DFT results

When Sn3Ta2NbS6 (P63) is calculated with r2SCAN+rVV10, the total spin moment is 0.00 μB per formula unit.
When SrGaP (P4/nmm) is calculated with r2SCAN, the total spin moment is 0.00 μB per formula unit.
When CoNi (C2/m) is calculated with HSE06, the total spin moment is 2.78 μB per formula unit.
When CoNi2Sn2S2 (C2/m) is calculated with LDA (remark: doubtful: the smearing may have much effect on the result), the total spin moment is 0.00 μB per formula unit.
When Mn3Co2Pt3Ni4 (P2/m) is calculated with PBEsol (remark: another spin order may be lower), the total spin moment is 15.30 μB per formula unit.
When MgGa2Si2As4 (C2/m) is calculated with r2SCAN+rVV10, the total spin moment is 0.00 μB per formula unit.
We ran PBE+U on BaLaNiO4 (Cmcm) (remark: another spin order may be lower) and found that its total spin moment is 1.00 μB per formula unit.
When SrGdFe4O7 (P21) is calculated with PBE+U (remark: another spin order may be lower), the total spin moment is 8.00 μB per formula unit.
When Ti2FeIr4Zn (P4/mmm) is calculated with r2SCAN, the total spin moment is 4.44 μB per formula unit.
When LaTi2Al20 (Fd-3m) is calculated with vdW-DF-cx, the total spin moment is 0.00 μB per formula unit.
When IrSF (Pbcn) is calculated with r2SCAN+rVV10, the total spin moment is 0.00 μB per formula unit.
When tetragonal YPO4 is calculated with r2SCAN, the total spin moment is 0.00 μB per formula unit.
When SrLa4Sb4Se (I4/mmm) is calculated with r2SCAN, the total spin moment is 0.00 μB per formula unit.
When KNiFeCl6 (P21/m) is calculated with r2SCAN+U+rVV10, the total spin moment is 0.00 μB per formula unit.
When KAuI4 (P21/c) is calculated with r2SCAN+rVV10, the total spin moment is 0.00 μB per formula unit.
We ran r2SCAN on Cr2S3 (R-3c) and found that its total spin moment is 6.0 μB per formula unit.
We ran r2SCAN+rVV10 on Lu6FeBi2 (P-62m) and found that its total spin moment is 0.92 μB per formula unit.
We ran r2SCAN on MgTi4N5 (C2/m) and found that its total spin moment is 0.00 μB per formula unit.
When ZrNiCu2 (C2) is calculated with r2SCAN, the total spin moment is 0.00 μB per formula unit.
We ran r2SCAN+rVV10 on MgAlSb (P3m1) and found that its total spin moment is 0.00 μB per formula unit.
When NaAl(CO3)2 (R-3) is calculated with r2SCAN, the total spin moment is 0.00 μB per formula unit.
We ran PBE on Ca3V6Cu2Al (C2/m) and found that its total spin moment is 0.00 μB per formula unit.
We ran AM05 on FeMo2Mn (F-43m) (remark: another spin order may be lower) and found that its total spin moment is 3.14 μB per formula unit.
When La2Ni3As4 (P-4m2) is calculated with r2SCAN, the total spin moment is 0.00 μB per formula unit.
When Nb2WB2 (P4/mbm) is calculated with r2SCAN, the total spin moment is 0.00 μB per formula unit.
We ran r2SCAN on Li2WO4 (I-42d) and found that its total spin moment is 0.00 μB per formula unit.
We ran PBE on Fe3AuSi6 (R-3m) and found that its total spin moment is 0.00 μB per formula unit.
When MgCo6As4 (P-6m2) is calculated with r2SCAN, the total spin moment is 0.00 μB per formula unit.
When Sn4TeSe7 (P3m1) is calculated with r2SCAN+rVV10, the total spin moment is 0.00 μB per formula unit.
When Sr4Cu6F19 (I23) is calculated with r2SCAN+U, the total spin moment is 5.00 μB per formula unit.
We ran r2SCAN+rVV10 on cubic LaH3 and found that its total spin moment is 0.00 μB per formula unit.
When RbFeGaF6 (Imma) is calculated with r2SCAN, the total spin moment is 0.00 μB per formula unit.